First-principles data

compound  symmetry  theory  result
cubic boron monoarsenide  F-43m  GFN1-xTB (tight binding)  unit cell volume 104.5 Å³; number of formula units Z 4
Zr3NbZn2  P4/mmm  r2SCAN  conventional cell volume 114.8 Å³; number of atoms in the cell 6; volume per atom 19.13 Å³
Hf2InTe4  P2/m  HSE06  unit cell volume (Z = 1) 237.4 Å³
LaLu3Te4F4  Imm2  SevenNet-0 (machine-learned potential)  cell volume 515.0 Å³; number of atoms in the cell 24
wurtzite-stannite Cu2MnGeSe4  -  PBEsol  unit cell volume (Z = 2) 347.0 Å³
ScTiCu  P4/nmm  r2SCAN  unit cell volume 104.1 Å³; number of formula units Z 2
EuPtN  P42/mmc  r2SCAN  unit cell volume (Z = 2) 106.6 Å³
Si7Ge3Sn4  R3m  MACE-MPA-0 (machine-learned potential)  cell volume V (hexagonal axes) 1045 Å³; number of formula units Z 3
Ni2Pd2Cu  Cmmm  r2SCAN  volume of the conventional unit cell 127.0 Å³; number of atoms in the cell 10; volume per atom 12.70 Å³
Al3O4F  R-3  r²SCAN+rVV10  unit cell volume (hexagonal axes, 144 atoms) 1283 Å³
B2 MgLi  Pm-3m  r²SCAN+rVV10  unit-cell volume (2 atoms) 39.91 Å³; volume per atom 19.95 Å³
MgZn3Si4As8  P1  PBEsol  unit cell volume (16 atoms) 349.0 Å³
15R-carborundum  -  PBE  cell volume (hexagonal axes) 313.6 Å³; number of atoms in the cell 30
NaGeSbO5  C2/c  r²SCAN+rVV10  unit cell volume (32 atoms) 390.1 Å³
WC-type hafnium monosulfide  -  PET-OMAD-S (machine-learned potential)  conventional cell volume 33.29 Å³; number of atoms in the cell 2; volume per atom 16.64 Å³
TaVMoRh  F-43m  PET-OMat-S (machine-learned potential)  conventional cell volume 245.7 Å³; number of formula units Z 4
Tm2Ni2Al  Immm  r2SCAN  unit cell volume (10 atoms) 177.9 Å³
ErAl2Ge2  P-3m1  PET-OMat-S (machine-learned potential)  unit cell volume 103.9 Å³; number of formula units Z 1
EuNi3N3  C2/c  r2SCAN  volume of the unit cell 324.8 Å³; number of formula units Z 4; volume per atom 11.60 Å³
CrAu4  I4/m  PBEsol  conventional cell volume (10 atoms) 164.4 Å³
diamond-cubic germanium  Fd-3m  GFN1-xTB (tight binding)  unit cell volume (8 atoms) 195.0 Å³; volume per atom 24.38 Å³
Cu2Ga2HfSnO8  Imm2  PBEsol  cell volume 322.8 Å³; number of formula units Z 2
Ag2In2HfTiS8  P2221  r²SCAN+rVV10  volume of the unit cell 602.8 Å³; number of formula units Z 2
SrCaTa2O6  Amm2  SevenNet-0 (machine-learned potential)  volume of the conventional unit cell 252.6 Å³; number of atoms in the cell 20